First-principles data

We ran HSE on hcp copper and found that its conventional cell volume (2 atoms) is 23.99 Å³.
We ran PBE+D3(BJ) on K₃Sb (potassium antimonide) [P6₃/mmc] and found that its conventional cell volume (Z = 2) is 330.6 Å³.
We ran r²SCAN on FrLa2F7 [Cmmm] and found that its conventional cell volume is 429.0 Å³, its number of atoms in the cell is 20 and its volume per atom is 21.45 Å³.
When WPdNi₂Ge₂ [P4mm] is calculated with MACE-MPA-0 (machine-learned potential), the conventional cell volume is 82.28 Å³ and the number of formula units Z is 1.